chalcopyrite magnesium silicon nitride; DFT-HSE06; volume of the conventional unit cell 168.5 Å³; number of atoms in the cell 16
Ba-Sr-Pb compound BaSrPb (Pnma, no. 62); DFT-r2SCAN; volume of the conventional unit cell 508.9 Å³; number of atoms in the cell 12
cadmium zinc sulfide (Cd6ZnS7) (R3m, no. 160); Stillinger-Weber (force field); volume of the conventional unit cell (hexagonal axes, Z = 3) 1009 Å³; volume per atom 24.01 Å³
CuScCr2Se6 (R3); SevenNet-0 (machine-learned potential); volume of the conventional unit cell (hexagonal axes, Z = 3) 628.4 Å³; volume per atom 20.95 Å³
Rb8PbGe3S12 (Cm, no. 8); r2SCAN+rVV10; volume of the conventional unit cell 1479 Å³; number of atoms in the cell 48
zinc-blende SnGe; DFT-r2SCAN; volume of the conventional unit cell (8 atoms) 230.6 Å³
GaAl(H2S)BrCl5·H2O (P1); DFT-r2SCAN; volume of the conventional unit cell (14 atoms) 324.1 Å³
copper molybdenum fluoride (CuMoF6) (R-3, no. 148); CHGNet 0.3.0 (machine-learned potential); volume of the conventional unit cell (hexagonal axes) 332.0 Å³; number of atoms in the cell 24; volume per atom 13.83 Å³
Sn5Si3C2 (Cm, no. 8); DFT-PBE; volume of the conventional unit cell 424.1 Å³; number of formula units Z 2
rock-salt magnesium selenide (Fm-3m, no. 225); DFT-r2SCAN; volume of the conventional unit cell (Z = 4) 163.2 Å³
Fe-Ru compound FeRu (P63/mmc, no. 194); DFT-PBEsol; volume of the conventional unit cell (4 atoms) 47.84 Å³
calcium titanium nitride (Ca4TiN4) (P-1, no. 2); DFT-r2SCAN; volume of the conventional unit cell 282.1 Å³; number of atoms in the cell 18
Ni-Cu-In compound Ni3CuIn2 (P-6m2, no. 187); DFT-r2SCAN; volume of the conventional unit cell (6 atoms) 93.83 Å³
GeSi3O8 (C2/m, no. 12); rigid-ion Morse (force field); volume of the conventional unit cell 206.6 Å³; number of atoms in the cell 24; volume per atom 8.610 Å³
scandium zirconium nitride (Sc3Zr4N8) (C2/m, no. 12); DFT-r2SCAN; volume of the conventional unit cell 372.6 Å³; number of atoms in the cell 30
ScC3Bi4 (P3, no. 143); r2SCAN+rVV10; volume of the conventional unit cell 1866 Å³; number of atoms in the cell 80